First-principles data

Compound & Space group & System & Functional & Result \\
\hline
GdFe2SiC & Cmcm & - & r2SCAN & K$_0$ 138 GPa \\
Cd$_3$Ca$_5$ & P4/mmm, #123 & - & r2SCAN & volume-normalised absorption cross-section of a small spherical particle in water over 400–700 nm 49 μm²/μm³; volume-normalised absorption cross-section of a small spherical particle in water over 700–1350 nm 4.2 μm²/μm³ \\
WNaF$_6$ & P$\bar{1}$, #2 & - & r2SCAN+U+rVV10 & computed band-gap energy 2.19 eV \\
Ca$_6$Sr$_3$Ba$_2$ & Immm, #71 & - & r2SCAN & E$_f$ 0.06 eV per atom \\
CdEr$_2$S$_4$ spinel & - & - & r2SCAN & electron effective mass m$_n$* (density of states) 0.26 m_0; effective density of states for electrons at T = 300 K 3.4e+18 cm^-3; CB1–CB2 separation 1.15 eV; m$_h$ 1.0 m_0; DOS effective mass m*$_{DOS}$ (holes) 2.6 m_0; effective density of states in the valence band at 300 K 1.1e+20 cm^-3 \\
Eu2RhTiO6 & C2/m & - & r2SCAN & magnetization 1.28 T; P(E$_F$) 100 % \\
SnCu$_2$Y$_2$Ge & P3m1, #156 & Sn-119 Moessbauer spectrometry & r2SCAN & δ$_{IS}$ (Sn, rel. to CaSnO$_3$ or SnO$_2$) 1.67 mm/s; Mössbauer quadrupole splitting of tin -0.69 mm/s; principal EFG component V$_{zz}$ at the Sn site 8.38 ×10²¹ V/m²; EFG asymmetry (Sn) 0.00 \\
In$_{12}$Pt$_7$Ba$_2$ & P$\bar{6}$, #174 & - & r2SCAN & DOS(E$_F$) 0.35 per eV per atom \\